DFT results

Formula  Symmetry  Case  Theory  Remark  Result
Ge4Se3S  P-1  tantalum-on-germanium substitution, site 2i at 0.24 0.62 0.62  HSE  -  transition level above valence band (+3/+2) 0.01 eV; transition level below conduction band (+3/+2) 1.46 eV; transition level above valence band (+2/+1) 0.39 eV; transition level below conduction band (+2/+1) 1.07 eV; transition level above valence band (+1/0) 0.75 eV; transition level below conduction band (+1/0) 0.72 eV
BiSrS2F  P4/nmm  missing sulfur atom, site 2c at 0.25 0.25 0.81  r²SCAN+rVV10 with HSE06 band edges  further charges may be stable; By its imaginary polar vibration the perfect crystal would distort at 0 K, and these numbers are for the undistorted form  transition level above valence band (+2/+1) 1.22 eV; transition level below conduction band (+2/+1) 0.00 eV; transition level above valence band (+1/0) 1.22 eV; transition level below conduction band (+1/0) 0.00 eV